We ran DFT (PBE) on Ce2O2Te (cerium oxytelluride) (I4/mmm, no. 139) and found that its cell volume V is 211.0 Å³ and its number of atoms in the cell is 10.

When PbPd2Ho (P63/mmc, no. 194) is calculated with r2SCAN meta-GGA, the cell volume V is 165.3 Å³ and the number of formula units Z is 2.